DFT results

rev-vdW-DF2 run on LaSbTe (space group P4/nmm, #129) finished: mean atomic volume = 30.9 Å^3/atom
DFT-PBE run on KCr2O4 (space group C2/m) finished: mean atomic volume = 13.5 Å^3/atom
r²SCAN+U run on CsAg2FeF6 (space group F-43m) finished: mean atomic volume = 16.1 Å^3/atom
r²SCAN+rVV10 run on F₂O₂RbW (space group P4/mmm, #123) finished: mean atomic volume = 15.7 Å^3/atom